r2SCAN+rVV10 and r2SCAN predicts that CdC2O2N2H6I2 in P-1 has an electron Frohlich coupling of 4.48, an electron polaron binding of 132 meV and a mean longitudinal polar phonon of 27 meV. r²SCAN gives Mg2(SO3)(SO4) in P-1 an electron Frohlich coupling of 4.25, an electron polaron binding of 299 meV, a hole Frohlich coupling of 11.0 and a mean longitudinal polar phonon of 65 meV. r²SCAN predicts that Ca8N4S in F-43m has an electron Frohlich coupling of 1.34, an electron polaron binding of 67 meV, an electron polaron mass of 1.8 m_e, a hole Frohlich coupling of 2.04 and a hole polaron binding of 103 meV. r²SCAN predicts that the silver bismuth vanadium oxide AgBi2VO6 in R3 has an electron Frohlich coupling of 2.42, an electron polaron binding of 130 meV, a hole Frohlich coupling of 2.60 and a hole polaron binding of 139 meV. r2SCAN+rVV10 and r2SCAN predicts that Ba3AlS4Cl in Pnma has an electron Frohlich coupling of 3.02, an electron polaron binding of 88 meV, an electron polaron mass of 1.5 m_e, a hole Frohlich coupling of 4.38, a hole polaron binding of 130 meV and a hole polaron mass of 6.0 m_e. r²SCAN gives 2H delafossite CuAlO2 an electron Frohlich coupling of 0.929, an electron polaron binding of 78 meV, an electron polaron mass of 0.89 m_e and a mean longitudinal polar phonon of 85 meV. r²SCAN gives the strontium oxide SrO2 in I4/mmm an electron Frohlich coupling of 3.30, an electron polaron binding of 163 meV, an electron polaron mass of 1.3 m_e, a hole Frohlich coupling of 7.05 and a mean longitudinal polar phonon of 47 meV. r2SCAN+rVV10 and r2SCAN gives CaPo in Fm-3m an electron Frohlich coupling of 0.955, an electron polaron binding of 24 meV, an electron polaron mass of 0.43 m_e, a hole Frohlich coupling of 0.954, a hole polaron binding of 24 meV and a hole polaron mass of 0.60 m_e.